Sc3In2 [R-3m]; r²SCAN; formation energy -0.46 eV/atom